crystal	symmetry	system	method	remark	result	lab value
tetragonal Li3US4	I4/mmm, tetragonal	-	r2SCAN	-	C11 141 GPa; C12 27.4 GPa; C13 22.1 GPa; C33 75.5 GPa; C44 29.8 GPa; C66 29.2 GPa	-
orthorhombic VO	Pmmn, orthorhombic	-	HSE06, on the structure from r2SCAN+U, of the electrons alone, at long wavelengths	-	HSE06 refractive index 2.348; Δn (HSE06) 0.112	-
triclinic Y2Zn2TaN5	P1, triclinic	-	r2SCAN	-	formation energy -1.16 eV per atom	-
hexagonal Am(OH)3	P63/m, hexagonal	-	r2SCAN	-	distance to the convex hull 0.0 meV atom⁻¹; cohesive energy per atom 4.39 eV per atom; mass per unit volume 7.34 g/cm^3; formation energy with SOC -1.866 eV per atom	formation enthalpy -1366.8 kJ/mol (hexagonal, powder, 298.15 K, recalculated with revised Am metal dissolution enthalpy, solution calorimetry)
orthorhombic Ce2YN3	Immm, orthorhombic	-	r2SCAN	-	cerium 5d density of states at the Fermi energy per eV per cerium atom 0.29; cerium 4f density of states at the Fermi energy per eV per cerium atom 1.74; yttrium 4d density of states at the Fermi energy per eV per yttrium atom 0.24; nitrogen 2p density of states at the Fermi energy per eV per nitrogen atom 0.037	-
tetragonal Ni6GaSi	P4/mmm, tetragonal	-	r2SCAN	-	net magnetization 0.17 T; degree of spin polarisation at the Fermi energy -74 %	-
tetragonal Y3Ir2 (110)	I4/mcm, tetragonal	Ir termination above Y (out of YIr2) and 2 Ir	r2SCAN	-	vacuum work function 2.84 eV	-
TiTaMn2	Fm-3m	-	r2SCAN	-	Curie temperature 304 K; mean-field estimate of the ordering temperature 342 K; asymptotic Curie temperature 342 K; magnon energy bandwidth 324 meV	-
monoclinic ErAcPdSe3	P21/m, monoclinic	-	r2SCAN+rVV10	4f levels left out	distance to the convex hull 32 meV atom⁻¹; mass per unit volume 8.31 g/cm^3; formation energy with SOC -1.865 eV per atom	-
monoclinic Sc4TiO8	C2/m, monoclinic	biaxial ε_∥ = +1.5%, (010) plane	r2SCAN	-	strain energy 4.499 meV atom⁻¹; mean biaxial stress (tension positive) 3.894 GPa	-
orthorhombic Mg2Co5B4	Fmmm, orthorhombic	-	r2SCAN	-	interband ε_2 at 3 eV 13; interband ε_2 at 5 eV 9.3	-
MoSeS/HfS2 van der Waals heterostructure	-	-	r2SCAN+rVV10 with HSE06 band edges	this method failed a lab check: barrier for holes	valence-band offset (HfS2 minus MoSeS) -0.573 eV	-
MgZrPt2Sb2	I-42d	electrons	HSE06+SOC	-	Seebeck coefficient S at T = 900 K and doping concentration 1e+18 cm⁻³ -27 uV/K; Seebeck coefficient S at T = 900 K and doping concentration 1e+19 cm⁻³ -315 uV/K; Seebeck coefficient S at T = 900 K and doping concentration 1e+20 cm⁻³ -214 uV/K; Seebeck coefficient S at T = 900 K and doping concentration 1e+21 cm⁻³ -143 uV/K	-
AlSb(110) contacted by Ru2Si	-	-	r2SCAN	-	energy per unit interface area 0.851 J/m^2	-
rhombohedral Li3Ce3US8	R-3m, rhombohedral	-	r2SCAN	-	average volume per atom 24.0 Å³/atom	-
tetragonal Y3NbPd12	P4/mmm, tetragonal	-	r2SCAN	-	d_NN(Nb–Pd) 2.74 Å; first-neighbor distance r(Pd–Pd) 2.74 Å; d_NN(Y–Pd) 2.85 Å	-